DFT results

| Compound | Space group | Method | Result |
|---|---|---|---|
| LiCoNbO4 | P4322 | PBEsol | cell volume V (28 atoms) 298.9 Å³; volume per atom 10.68 Å³ |
| Hf2ZrGa3Al6 | Fmmm | HISS+SOC | cell volume V 821.6 Å³; number of atoms in the cell 48 |